Within r2SCAN+rVV10, non-crystalline Ge–Sb–Te (42 at.% Ge, 27 at.% Sb and 31 at.% Te) (remark: a learned potential made the glass) is found to have a vibrational entropy at 300 K of 5.32 k_B per atom and a zero-point energy of 22.4 meV/atom. Within DFT-r2SCAN, Sc2Rh5GeB2 (P4/mbm) is found to have an energy above hull of 0.0 meV/atom, a cohesive energy of 6.07 eV/atom, a states at Fermi level of 0.19 per eV per atom, an unenhanced Sommerfeld coefficient of 4.4 mJ/(mol K²) and a density of 8.83 g/cm³. Within DFT-r2SCAN, Pb(N3)Cl (P21/m) is found to have a vibrational entropy (50 K) of 26.0 J/(mol K), a vibrational entropy (100 K) of 61.5 J/(mol K), a vibrational entropy (200 K) of 115.0 J/(mol K), a vibrational entropy (298 K) of 152.0 J/(mol K), a vibrational entropy (600 K) of 223.5 J/(mol K) and a vibrational entropy (1000 K) of 281.5 J/(mol K). Within DFT-r2SCAN, CuAg2Zn (P4mm) is found to have an energy above hull of 53 meV/atom, a cohesive energy of 2.78 eV/atom, a states at Fermi level of 0.26 per eV per atom, an unenhanced Sommerfeld coefficient of 2.48 mJ/(mol K²) and a density of 9.60 g/cm³. Within DFT-r2SCAN, Cu2ZnMnS4 (I-42m) is found to have a vibrational entropy (50 K) of 28.8 J/(mol K), a vibrational entropy (100 K) of 82.4 J/(mol K), a vibrational entropy (200 K) of 177.6 J/(mol K), a vibrational entropy (298 K) of 246.4 J/(mol K), a vibrational entropy (600 K) of 379.2 J/(mol K) and a vibrational entropy (1000 K) of 480.0 J/(mol K). Within harmonic phonons in HSE06 (as a correction to r2SCAN's), Li7NbO6 (R3) is found to have a vibrational entropy at 298 K by HSE06 of 200 J/(mol K), a harmonic heat capacity at 298 K by HSE06 of 249 J/(mol K), a ratio of the lowest phonon gap's upper edge to its lower (1 if there is no gap) by HSE06 of 1.04, a highest phonon at Γ without the LO shift by HSE06 of 753 cm⁻¹, a most imaginary phonon (negative, or 0 if there is none) by HSE06 of 0 cm⁻¹ and a lowest optical phonon at Γ (negative if imaginary) by HSE06 of 184 cm⁻¹. C12H6MnN2O4 (C2/c) was studied in r2SCAN+rVV10, where its isochoric heat capacity (50 K) equals 50 J/(mol K), its isochoric heat capacity (100 K) equals 108 J/(mol K), its isochoric heat capacity (200 K) equals 188 J/(mol K), its isochoric heat capacity (298 K) equals 258 J/(mol K), its isochoric heat capacity (600 K) equals 418 J/(mol K) and its isochoric heat capacity (1000 K) equals 512 J/(mol K). rock salt ScSe (Fm-3m) was studied in r2SCAN+rVV10, harmonic, at constant volume, where its harmonic heat capacity at 298 K by r2SCAN equals 47.2 J/(mol K). La3RuI3 (P21/m) was studied in r2SCAN+rVV10, where its energy above hull equals 0.0 meV/atom, its cohesive energy equals 4.66 eV/atom, its states at Fermi level equals 0.15 per eV per atom, its unenhanced Sommerfeld coefficient equals 2.45 mJ/(mol K²), its density equals 5.86 g/cm³ and its formation energy with spin-orbit coupling equals -1.261 eV/atom. Within PET-OMAD-S (machine-learned potential), MoPt3 (P4/mmm) is found to have a lowest optical phonon at the zone centre (negative if imaginary) of 79.17 cm⁻¹, a mean linear thermal expansion coefficient at 300 K of 9.869 10⁻⁶/K, a mean Grüneisen parameter at 300 K of 3.003, a heat capacity at constant pressure at 300 K of 98.52 J/(mol K) and an entropy at 298.15 K of 149.92 J/(mol K). amorphous Si76La24 oxynitride with 18% N was studied in r2SCAN+rVV10 (remark: a learned potential made the glass), where its vibrational entropy at 300 K equals 1.92 k_B per atom and its zero-point energy equals 94.4 meV/atom. Within r2SCAN+rVV10, Ce4C2IBr4 (C2/m) is found to have an energy above hull of 1 meV/atom, a cohesive energy of 5.19 eV/atom, a states at Fermi level of 0.15 per eV per atom, an unenhanced Sommerfeld coefficient of 4.0 mJ/(mol K²), a density of 5.51 g/cm³ and a formation energy with spin-orbit coupling of -1.530 eV/atom. amorphous Si68Ba16Al10P6 oxide was studied in r2SCAN+rVV10 (remark: a learned potential made the glass), where its vibrational entropy at 300 K equals 1.97 k_B per atom and its zero-point energy equals 96.4 meV/atom. HfZr3O (Pm-3m) was studied in DFT-r2SCAN, where its energy above hull equals 38 meV/atom, its cohesive energy equals 6.44 eV/atom, its states at Fermi level equals 0.68 per eV per atom, its unenhanced Sommerfeld coefficient equals 8.05 mJ/(mol K²), its density equals 8.34 g/cm³ and its formation energy with spin-orbit coupling equals -1.183 eV/atom. Within DFT-r2SCAN, Cr2Rh3Pt3 (Pmmm) is found to have an energy above hull of 10 meV/atom, a cohesive energy of 5.31 eV/atom, a states at Fermi level of 1.07 per eV per atom, an unenhanced Sommerfeld coefficient of 20.16 mJ/(mol K²), a density of 14.58 g/cm³ and a formation energy with spin-orbit coupling of -0.260 eV/atom. Fe2IrPt (I4/mmm) was studied in DFT-r2SCAN, where its energy above hull equals 5 meV/atom, its cohesive energy equals 5.80 eV/atom, its states at Fermi level equals 0.51 per eV per atom, its unenhanced Sommerfeld coefficient equals 4.80 mJ/(mol K²), its density equals 15.24 g/cm³ and its formation energy with spin-orbit coupling equals -0.255 eV/atom.